With r2SCAN, we obtain for SrCa2Zn9 [R-3m] a unit-cell volume (hexagonal axes) of 678.8 Å³, a number of atoms in the cell of 36 and a volume per atom of 18.86 Å³. With r2SCAN+rVV10, we obtain for Hf3Te4 [C2/m] a volume of the unit cell (14 atoms) of 367.5 Å³. With r2SCAN, we obtain for Ba7Hg31 [P-6m2] a conventional cell volume (38 atoms) of 1071 Å³ and a volume per atom of 28.19 Å³. With r2SCAN, we obtain for ZrLa4N4 [P-3m1, #164] a volume of the conventional unit cell (9 atoms) of 169.7 Å³ and a volume per atom of 18.86 Å³. Calculations on ordered Mg0.5Zn0.5S [P3m1, #156] with PBEsol yield a conventional cell volume (4 atoms) of 83.46 Å³ and a volume per atom of 20.86 Å³. Calculations on α-Ti2Se with r2SCAN yield a unit cell volume of 583.9 Å³ and a number of formula units Z of 12. Calculations on Yb3PtN [Pm-3m] with r2SCAN+rVV10 yield a conventional cell volume of 98.65 Å³ and a number of formula units Z of 1. With PBEsol, we obtain for MnPrGe [P4/nmm, #129] a unit cell volume (Z = 2) of 113.1 Å³. Calculations on Al3NP2 [P63mc, #186] with PBEsol yield a cell volume V of 201.6 Å³ and a number of atoms in the cell of 12. With MACE-MPA-0 (machine-learned potential), we obtain for Al3Fe3Mn2 [Immm, #71] a volume of the conventional unit cell (Z = 2) of 186.4 Å³ and a volume per atom of 11.65 Å³. With HSE06, we obtain for InZnPdBa [R3m, #160] a cell volume V (hexagonal axes) of 328.6 Å³, a number of atoms in the cell of 12 and a volume per atom of 27.38 Å³. With r2SCAN, we obtain for Sr3Pd2Cu [Pnma] a cell volume V of 667.0 Å³ and a number of formula units Z of 4. Calculations on Al3Ni2Ti [P4/mmm, #123] with OFR2 yield a volume of the conventional unit cell (Z = 1) of 78.25 Å³. Calculations on GeSi3 [Cmcm] with r2SCAN yield a unit cell volume of 331.0 Å³ and a number of atoms in the cell of 16. Calculations on Hg3Tl2S4 [C2/c, #15] with MS2 yield a unit cell volume of 937.1 Å³ and a number of formula units Z of 4. With Stillinger-Weber (force field), we obtain for Cd2SeS [P-4m2] a unit cell volume of 104.9 Å³ and a number of formula units Z of 1. With PBEsol, we obtain for Rb2Te5 [C2/m, #12] a volume of the unit cell (Z = 2) of 529.5 Å³. With PET-MAD-S 1.6 (machine-learned potential), we obtain for Al2Ga2As3Sb [R3m, #160] a cell volume (hexagonal axes) of 586.7 Å³ and a number of formula units Z of 3. With PBEsol, we obtain for BaGeF6 [R-3m] a unit cell volume (hexagonal axes, 24 atoms) of 328.2 Å³ and a volume per atom of 13.68 Å³. Calculations on ZrCl3 [P63/mcm, #193] with rVV10 yield a unit-cell volume (8 atoms) of 210.4 Å³ and a volume per atom of 26.30 Å³. With vdW-DF3-opt1, we obtain for TlRb2NaBr6 [R-3, #148] a unit cell volume (hexagonal axes, 30 atoms) of 997.7 Å³. Calculations on NbW3O8 [Cm] with MACE-MPA-0 (machine-learned potential) yield a unit cell volume of 355.5 Å³ and a number of atoms in the cell of 24. Calculations on MoCrV3 [Cmcm, #63] with HSE06 yield a volume of the unit cell of 261.7 Å³ and a number of atoms in the cell of 20. Calculations on Ba2UCoO6 [Fm-3m] with MACE-MPA-0 (machine-learned potential) yield a unit-cell volume of 609.9 Å³ and a number of formula units Z of 4. With r2SCAN, we obtain for CaI2 [P42/mnm, #136] a unit cell volume (Z = 2) of 257.7 Å³. Calculations on NiB3 [C2/m, #12] with r2SCAN yield a cell volume V of 122.1 Å³ and a number of formula units Z of 4. With r2SCAN, we obtain for Cd2Pt5U [P4/mmm, #123] a unit cell volume (8 atoms) of 140.1 Å³. Calculations on H2AlBr5 [P1, #1] with PET-OMat-S+D3(BJ) (machine-learned potential) yield a unit-cell volume of 219.3 Å³, a number of atoms in the cell of 8 and a volume per atom of 27.42 Å³. With MACE-MPA-0+D3(BJ) (machine-learned potential), we obtain for Ti3ZrS5O3 [Amm2, #38] a unit-cell volume of 407.1 Å³, a number of atoms in the cell of 24 and a volume per atom of 16.96 Å³. Calculations on ZnMgRb2F6 [Fm-3m, #225] with r2SCAN yield a unit cell volume of 543.6 Å³ and a number of formula units Z of 4. Calculations on KAgH2O2 [Pm] with PBE yield a unit-cell volume of 86.58 Å³, a number of formula units Z of 1 and a volume per atom of 14.43 Å³. With r2SCAN, we obtain for Ba2PtH2O2 [I4/mmm] a unit cell volume of 207.2 Å³ and a number of formula units Z of 2.